Simulation summary

We ran DFT-HSE06 on H on O's site in amorphous Si2N2O (remark: this method failed its lab check in oxides; a learned potential made the glass) and found that its SD of the (+1/0) level above EV over sites is 0.36 eV, its SD of the (0/-1) level above EV over sites is 0.52 eV and its SD of the (+1/-1) level above EV over sites is 0.34 eV. When the chlorine interstitial in a-O₆₀Al₄₀ is calculated with DFT-HSE06 (remark: this method failed its lab check; a learned potential made the glass), the SD of the (+1/0) level above EV over sites is 0.50 eV, the SD of the (0/-1) level above EV over sites is 0.22 eV and the SD of the (+1/-1) level above EV over sites is 0.32 eV.